DFT results

potassium blue bronze (K3Mo10O30); rVV10; longitudinal wave velocity v_l 4.95 km/s; transverse sound velocity 2.93 km/s; T_D 369 K [measured: K0.30MoO3 (alloy, C2/m): Debye temperature = 320 K (calorimetric, low-temperature specific heat)]
CaFe4Sb12 in Im-3; r2SCAN+rVV10; longitudinal wave velocity v_l 4.54 km/s; transverse sound velocity 2.75 km/s; T_D 318 K
Cr3Si-type Nb3Al; PBE+D3; longitudinal wave velocity v_l 5.52 km/s; transverse sound velocity 2.34 km/s; T_D 295 K [measured: longitudinal speed of sound = 5.76 km/s (polycrystal, 300 K), Debye temperature = 290 K]
chalcopyrite ZnGeAs2; optB88-vdW; longitudinal wave velocity v_l 4.62 km/s; transverse sound velocity 2.68 km/s; T_D 308 K [measured: transverse speed of sound = 2.73 km/s, Debye temperature = 263 K (from elastic constants)]
alpha-Al2O3 in R-3c, #167; PBE+D3; longitudinal wave velocity v_l 10.6 km/s; transverse sound velocity 6.23 km/s; T_D 1001 K [measured: longitudinal speed of sound = 10.85 km/s (α-corundum structure, polycrystal, bulk density 3.972 g/cm3), transverse speed of sound = 6.39 km/s (ceramic, 99.6% dense, ultrasonic interferometry), Debye temperature = 1035 K (α-Al2O3, 298 K, from elastic constants, Hill average of single-crystal constants, resonance)]
Si26.8B8.5O61.5N3.2 glass; r2SCAN+rVV10 (remark: a learned potential made the glass); longitudinal wave velocity 5.61 km/s; transverse sound velocity 3.28 km/s
Pb in Fm-3m, #225; DFT (r2SCAN); longitudinal wave velocity v_l 2.32 km/s; transverse sound velocity 0.993 km/s [measured: longitudinal speed of sound = 2050 m/s (fcc, 293 K), transverse speed of sound = 700 m/s (rolled)]
TlGaTe2 in I4/mcm, #140; DFT (PBE); longitudinal wave velocity v_l 2.31 km/s; transverse sound velocity 1.30 km/s; T_D 133 K [measured: Debye temperature = 155 K (TlSe type)]